Calculated properties

ε1-Cu3Ge, biaxial ε∥ = -1%, (001) plane / BEEF-vdW / mean density of states in a window of roughly ±0.2 eV centred on EF: 0.274 states/eV per atom
Li3Zn (space group I4/mmm) / DFT (LDA) / mean density of states in a window of roughly ±0.2 eV centred on EF: 0.378 states/eV per atom / mean Fermi velocity ⟨vF⟩: 8.340 10⁵ m/s
V5Ru (space group Cmmm) / LDA (VWN) / mean density of states in a window of roughly ±0.2 eV centred on EF: 0.964 states/eV per atom
Mg2Y6N (space group Fm-3m), -2.4% biaxial strain parallel to (001), zero out-of-plane strain / TASK / mean density of states in a window of roughly ±0.2 eV centred on EF: 0.505 states/eV per atom